Calculated properties

[r2SCAN+rVV10] 1T-PdTe2(0001) covered by cubic TbHg(111): work of separation per unit area = 2.37 J/m2, minimum interfacial distance = 2.88 angstrom, Φ(TbHg) − Φ(PdTe2) = -2.05 eV
[r2SCAN+rVV10] tetragonal CuInS2(110) covered by cubic Cu3TaSe4(110): work of separation per unit area = 0.710 J/m2, minimum interfacial distance = 2.18 angstrom